DFT results

With r²SCAN, we obtain for tetragonal NaHg6Tl (space group P4/mmm, #123) an optical reflectivity R at 450 nm of 64 %, an optical reflectivity R at 550 nm of 51 %, an optical reflectivity R at 633 nm of 46 % and an optical reflectivity R at 650 nm of 46 %. Calculations on BaRh2Ge2 (space group I4/mmm) with the RPA on formation and cohesion (on r2SCAN's orbitals) yield an E_coh (RPA) of 4.90 eV/atom and a formation energy in the random phase approximation of -0.738 eV/atom. With r²SCAN, we obtain for tetragonal CeCo2P2 (space group I4/mmm, #139) a K0 of 138 GPa. With r²SCAN, we obtain for trigonal CoNi2Ga3 (space group P-3m1, #164) an average volume per atom of 12.0 Å^3/atom.